Simulation summary

With DFT (r2SCAN), we obtain for CsH2P [Cm] a formation energy from the elements of -0.4 eV atom⁻¹. Calculations on HfTiPdCu [P4mm] with hybrid DFT (HSE06) yield an electronic DOS in a window of about ±0.2 eV centered on the Fermi energy of 0.398 states/eV per atom. With DFT (LDA), we obtain for CaSnO3 [R-3] a softest optical mode frequency at q = 0 (negative if unstable) of 154.5 cm⁻¹. Calculations on Rb2SrPu2O7 [I4/mmm] with r2SCAN shifted to the HSE06 gap yield a theoretical excess of the optical onset over the energy gap of 0.23 eV, an optical absorption edge at 10 μm⁻¹ (direct transitions only) of 3.36 eV, a coefficient of direct absorption for 589 nm light of 0.00 per μm and an ideal solar cell efficiency for a 0.5 μm thick absorber with direct absorption only of 8.8 %.